Calculated properties

| formula | space group | method | result |
|---|---|---|---|
| tetragonal GeO2 | - | DFT (LDA) | conventional cell volume (Z = 2) 55.19 Å³; volume per atom 9.198 Å³ |
| Ag3NaSeS | P-6m2 | DFT (r2SCAN) | conventional cell volume (Z = 2) 268.0 Å³ |
| PbCaTe2 | P4/mmm | DFT (PBEsol) | conventional cell volume 130.5 Å³; number of atoms in the cell 4 |
| Cu4Fe2O5 | C2 | hybrid DFT (HSE06) | conventional cell volume (44 atoms) 633.6 Å³; volume per atom 14.40 Å³ |
| ZnMg3Si4N8 | P1 | DFT (PBEsol) | conventional cell volume 169.0 Å³; number of atoms in the cell 16; volume per atom 10.56 Å³ |
| 1T-SnS2 | - | DFT (LDA) | conventional cell volume 64.24 Å³; number of atoms in the cell 3 |
| MnLuLiO3 | Cmcm | r2SCAN+U | conventional cell volume (24 atoms) 346.8 Å³ |
| ReMnCaO8 | Cm | r2SCAN+D3(BJ) | conventional cell volume (Z = 2) 328.3 Å³ |
| TiMgN2 | R-3m | hybrid DFT (HSE06) | conventional cell volume (hexagonal axes) 115.9 Å³; number of atoms in the cell 12 |
| Fe4SbP10 | R3m | DFT (PBE) | conventional cell volume (hexagonal axes, Z = 3) 754.6 Å³; volume per atom 16.77 Å³ |
| Sn3Pt2PdYLa2 | Amm2 | DFT (r2SCAN) | conventional cell volume 418.5 Å³; number of formula units Z 2 |
| In2PAs | P3m1 | PET-OMAD-S (machine-learned potential) | conventional cell volume 107.2 Å³; number of formula units Z 1; volume per atom 26.80 Å³ |